* Mg5S2SeTe2 in #8: HSE06 hybrid DFT average distance from the Mg site to its 4 nearest neighbors 2.616 Å